DFT results

rhombohedral K₂Sn(BO₃)₂ (No. 166) was studied in HSE06, where its calculated band gap equals 4.31 eV.
monoclinic SrAgZnF₆ (No. 15) was studied in r2SCAN, where its mean combined spin moment of each Ag atom and the polarization it induces equals 1 Bohr magnetons.
monoclinic La₆IrTe₅ (No. 12) was studied in r2SCAN+rVV10, where its m(Ir) equals -0.08 Bohr magnetons.
Ca3MoO6 (R-3) was studied in LDA (remark: doubtful: it includes the strain energy of another functional's geometry), where its heat of formation equals -3.14 eV/atom.
As on O's site in amorphous HfSiO4 (mean over sites) was studied in HSE06 (remark: this method failed its lab check; a learned potential made the glass), where its (+1/0) donor level above the valence band equals 3.30 eV, its donor ionization energy (+1/0) equals 2.64 eV, its acceptor ionization energy (0/-1) equals 3.78 eV, its (0/-1) acceptor level below the conduction band equals 2.16 eV, its (+1/-1) transition level above the valence band equals 3.54 eV and its (+1/-1) transition level below the conduction band equals 2.40 eV.
tetragonal Mg₂AuGe (No. 123) was studied in r2SCAN (remark: metallic, and in good metals electrons carry most of the heat), where its Pugh's ductility index (B/G) equals 4.96, its longitudinal speed of sound equals 3.55 km s⁻¹, its transverse speed of sound equals 1.42 km s⁻¹, its Debye velocity equals 1.61 km s⁻¹, its Debye temperature TD equals 181 K and its κL,min equals 0.51 W/mK.
Within r2SCAN, Ti5Te4 (I4/m) is found to have a C*ab of 15, a perceptual lightness L* of 71, a CIELAB a* of 1, a b* of 15, a minimum plasma energy over polarizations of 0.81 eV and an intermediate principal plasma energy normalized to the largest of 0.66.
Within r2SCAN, without spin-orbit coupling, pyrochlore dysprosium stannate is found to have an average electron effective mass of 0.36 m_0.